DFT results

Compound & Symmetry & Method & Result \\
\hline
Hf2N2S & No. 164 & PET-OMAD-S (machine-learned potential) & volume of the unit cell 69.55 Å³; number of atoms in the cell 5; volume per atom 13.91 Å³ \\
Sr2Al2O5 & Pbca & DFT-HSE06 & unit cell volume (Z = 8) 985.7 Å³ \\
GeSi2Sn & No. 160 & DFT-PBE & unit cell volume (hexagonal axes) 297.8 Å³; number of formula units Z 3 \\
CsTlAg2Br4 & I222 & DFT-PBEsol & volume of the unit cell 543.3 Å³; number of formula units Z 2 \\